Simulation summary

- Ni₉Si₄B₂ (No. 121): r²SCAN mean Bader basin volume (Ni) 10.4 Å³, mean Bader basin volume (Si) 11.0 Å³, mean Bader basin volume (B) 7.0 Å³
- RbCoFe₂Br₈ (No. 1): r2SCAN+U+rVV10 field gradient Vzz (Rb) -3.48 ×10²¹ V/m², field gradient's asymmetry (Rb) 0.39, quadrupole coupling size (Rb) 11.2 MHz, highest NQR line (Rb) 5.77 MHz, field gradient Vzz (Co) 7.80 ×10²¹ V/m², field gradient's asymmetry (Co) 0.10
- Sr3Pd2Ag7 (R-3m): r²SCAN plasma frequency 4.39 eV, rms Fermi velocity 5.98 ×10⁵ m/s, resistivity times mean free path 16.8 ×10⁻¹⁶ Ω m², lowest plasma frequency 4.29 eV, highest plasma frequency 4.43 eV, resistivity times mean free path along best axis 16.7 ×10⁻¹⁶ Ω m²
- AgCrSnS₃ (No. 63): r²SCAN hole mass (along b) 0.58 m_e, hole mass (along c) 1.3 m_e, hole mass (along a) 2.0 m_e
- C₂H₈I₃N (No. 56): r2SCAN+rVV10 formation energy -0.3 eV per atom
- RbIrH2Cl8 (P-1): r2SCAN+rVV10 shifted to the HSE06 gap refractive index at 589 nm (at 17° from b) 1.53, refractive index at 589 nm (at 27° from a) 2.09, refractive index at 589 nm (perpendicular to the ab plane) 2.37
- C8H23AgN2O5 (P-1): r2SCAN+rVV10 energy above hull 72 meV/atom, cohesive energy 4.13 eV/atom, density 1.76 g/cm³
- SrLaAl3O7 (Cmm2): r²SCAN bulk over shear modulus 2.02, longitudinal sound speed 6.79 km/s, transverse sound speed 3.71 km/s, mean sound speed 4.14 km/s, Debye temperature 516 K, minimum lattice thermal conductivity 1.4 W/(m K)
- P2Se3 (P-3m1), on the lattice of As2Se3: HSE12s theoretical smallest direct gap 0.840 eV
- Co₂Mn₃O₈ (No. 31): r2SCAN+U mean on site force constant (Co) 187 N/m, mean on site force constant (Mn) 470 N/m, mean on site force constant (O) 244 N/m
- Ir (R-3m): r²SCAN electrons per atom (filled shells, Ir 5d) 7.8, band centre from the Fermi level (filled shells, Ir 5d) -4.06 eV
- TiNbVIr (No. 216): r²SCAN formation energy -0.5 eV per atom